DFT results

DFT (PBEsol) predicts that HgMg3S2Se2 (space group Pmm2, No. 25) has a lowest optical phonon at the zone centre (negative if imaginary) of 30.72 cm⁻¹, a mean electronic relative permittivity of 5.614 and a long-wavelength refractive index (mean over directions) of 2.369. r²SCAN+rVV10 gives C4H14N3O12S2Tb (space group P-1, No. 2) a hole mass (at 2° from the normal to the bc plane) of 4.3 m_e and a hole mass (at 3° from b) of 11 m_e. r²SCAN+rVV10 predicts that C3H7NS (space group P2_12_12_1, No. 19) has a bulk modulus of 11 GPa. sX-LDA predicts that SrAg2Zn2 (space group I4/mmm) has a density of states within about 0.2 eV of the Fermi level of 0.432 states/eV per atom. r²SCAN with spin–orbit coupling gives tin(II) oxide carbodiimide (space group Pccn, No. 56) a undoped conductivity over relaxation time (900 K) of 0.00032 ×10¹⁸ per Ω m s. r²SCAN with spin–orbit coupling gives p-type conduction in SrAgTeF (space group P4/nmm, No. 129) a highest power factor over relaxation time (with a coefficient of at least 100 microvolt per K, 600 K) of 17 ×10¹⁰ W/(m K² s). DFT (PBEsol) predicts that Ba3Pt3AlZn2In3 (space group Cm, No. 8) has an energy of formation of -0.57 eV/atom. MGGAC gives Nb2MoO8 (space group Cmm2, No. 35) (+3% biaxial strain in the (001) plane) a calculated band gap of 1.63 eV. r2SCAN meta-GGA predicts that β-Ga2Se3 (space group Cc) has a specific heat at 300 K of 0.314 J/(g K). r²SCAN+rVV10 gives carbon tetrafluoride (space group C2/c, No. 15) a nearest neighbours (C–F) of 1.32 Å. HSE06 with spin–orbit coupling predicts that the In0.3125Al0.25Ga0.4375As0.25P0.75/In0.5Ga0.5P heterojunction, strained to GaAs (110) has an electron barrier from the first layer into the second of -0.159 eV, a hole barrier from the first layer into the second of 0.019 eV, a calculated first layer's gap of 2.085 eV and a calculated second layer's gap of 1.945 eV. r2SCAN meta-GGA predicts that ScIrSn (space group P6_3/mmc, No. 194) has a field gradient Vzz (Sc) of 0.30 ×10²¹ V/m², a field gradient's asymmetry (Sc) of 0.00, a quadrupole coupling size (Sc) of 1.60 MHz, a highest NQR line (Sc) of 0.343 MHz, a field gradient Vzz (Sn) of 29.0 ×10²¹ V/m² and a field gradient's asymmetry (Sn) of 0.00. HSE06 with spin–orbit coupling gives In0.6875Ga0.3125As0.25Sb0.75/InAs0.625Sb0.375 on In0.1875Al0.8125Sb(001) (remark: a layer has next to no gap) a hole barrier from the first layer into the second of 0.212 eV. PET-OMAD-S (machine-learned potential) gives AgAlTiS4 (space group C2, No. 5) a shear modulus (Hill average) of 13.05 GPa, a Young's modulus (Hill average) of 34.45 GPa, a Poisson's ratio (Hill average) of 0.320, a longitudinal speed of sound in a polycrystal of 3.835 km/s, a transverse speed of sound in a polycrystal of 1.974 km/s and an elastic Debye temperature of 234.8 K. r2SCAN meta-GGA gives a neutral vacant Ga site in spinel zinc gallate (Ga-rich) a defect formation energy of 9.93 eV. r²SCAN+rVV10 shifted to the HSE06 gap predicts that beta-Cu2HgI4 (space group I-42m) has a calculated onset above band gap of 0.01 eV, an onset of direct absorption at 10 per μm of 2.50 eV, a direct absorption at 589 nm of 5.2 per μm and an efficiency of an ideal solar cell 0.5 μm thick by direct absorption of 26.7 %. HSE06 hybrid DFT predicts that CaSn4S5 (space group Immm, No. 71) has a density of 4.585 g/cm³, a mean distance to the nearest neighbour of 2.876 Å, a lattice constant a of 4.101 Å, a lattice constant b of 5.798 Å, a lattice constant c of 20.57 Å and a mean distance from Sn to its 6 nearest neighbours of 2.911 Å. HSE12 gives Mn2TiS4 (space group Cm, No. 8) a calculated band gap of 0.00 eV. r²SCAN+rVV10, against HSE06's band edges gives O-site N in HfZr3Sn4O12 (space group Pc, No. 7) a defect's deepest level, from the nearer band edge of 0.17 eV and a dopant acceptor level above the valence-band top of 0.17 eV. HSE06 hybrid DFT predicts that NdPS(001) (space group Pnma, No. 62) (top layer S, then S and Nd, from the bulk band edges) (remark: 4f levels left out) has a surface ionization energy of 5.70 eV. PET-OMat-S (machine-learned potential) predicts that Cd2HgZnSe4 (space group Cm, No. 8) has a volume of 28.4 Å³/atom. HSE06 hybrid DFT gives MgMn2WO6 (space group P2_1/c, No. 14) a sizes of the largest moments within atomic spheres (Mn) of 4.20 μB. HSE06 hybrid DFT predicts that Cs2RhF6 (space group I4/mmm, No. 139) has a calculated least direct gap of 2.34 eV. r2SCAN meta-GGA gives Pb3CdS2Se2 (space group R-3m, No. 166) a hole mass (harmonic mean over directions) of 0.336 m_e.